Simulation summary

formula & space group & functional & result \\
\hline
Pd$_5$B$_2$ & C2/c & r2SCAN & unit cell volume (Z = 4) 347.8 Å³; volume per atom 12.42 Å³ \\
KInClBr & Amm2 & rev-vdW-DF2 & conventional cell volume 250.4 Å³; number of atoms in the cell 8; volume per atom 31.30 Å³ \\
SrCaNi$_2$Zn & Imm2 & PBEsol & unit cell volume (Z = 2) 196.8 Å³ \\
ferric titanate (Fe$_2$TiO$_5$) & P-1 & r2SCAN & unit cell volume (32 atoms) 363.8 Å³ \\
WPt$_8$ & I4/mmm & PET-OMAD-S (machine-learned potential) & unit-cell volume (18 atoms) 269.7 Å³ \\
Sn$_2$OFI & Cmme & SevenNet-l3i5+D3(BJ) (machine-learned potential) & volume of the unit cell (20 atoms) 432.4 Å³ \\
barium rhodate (BaRhO$_3$) & P6$_3$/mmc & r2SCAN & unit cell volume (10 atoms) 142.8 Å³ \\
BaSrHf2O6 & Amm2 & PBE & unit-cell volume 288.4 Å³; number of formula units Z 2 \\
bismuth-IV & - & HSEsol & volume of the unit cell (16 atoms) 488.4 Å³ \\
ordered Hf$_{0.875}$Zr$_{0.125}$O$_2$ & P1 & r2SCAN0 & unit cell volume 274.6 Å³; number of atoms in the cell 24 \\
In$_4$GaAl$_2$Sb$_7$ & R3m & MACE-MPA-0 (machine-learned potential) & volume of the conventional unit cell (hexagonal axes) 1401 Å³; number of formula units Z 3 \\
MgCuSn & F-43m & r2SCAN & unit-cell volume 235.6 Å³; number of formula units Z 4; volume per atom 19.64 Å³ \\
CsNdZnTe$_3$ & Cmcm & HSE06 & cell volume V (Z = 4) 933.8 Å³; volume per atom 38.91 Å³ \\
YPtSi$_3$ & I4mm & PBEsol & conventional cell volume 170.3 Å³; number of atoms in the cell 10 \\
Y4PdAu2Zn & R-3m & vdW-DF-cx & volume of the conventional unit cell (hexagonal axes) 519.9 Å³; number of atoms in the cell 24; volume per atom 21.66 Å³ \\
ordered Zr$_{0.5}$Hf$_{0.5}$Si & Pmmm & PBE & cell volume 71.91 Å³; number of atoms in the cell 4 \\
HfZrS$_4$ & P3m1 & r2SCAN+rVV10 & unit cell volume 136.9 Å³; number of formula units Z 1; volume per atom 22.81 Å³ \\
ZrTiMo & Imma & r2SCAN & unit cell volume 221.6 Å³; number of formula units Z 4 \\
ordered Ba$_{0.5}$Sr$_{0.5}$GaF$_5$ & Imm2 & SevenNet-l3i5 (machine-learned potential) & conventional cell volume 466.6 Å³; number of atoms in the cell 28 \\
Ra2Sb2O7 & P-1 & r2SCAN & unit cell volume 835.1 Å³; number of atoms in the cell 44; volume per atom 18.98 Å³ \\
Rh3Pt2Ga3 & Immm & r2SCAN & volume of the unit cell (Z = 2) 226.4 Å³; volume per atom 14.15 Å³ \\
La$_2$IrGe$_3$ & P6/mmm & r2SCAN & conventional cell volume 275.6 Å³; number of atoms in the cell 12 \\
HfTiNbSn & P4mm & PBEsol & unit-cell volume (Z = 1) 75.79 Å³ \\
LaNiAs$_2$ & I-4m2 & r2SCAN & unit cell volume (8 atoms) 164.2 Å³; volume per atom 20.52 Å³ \\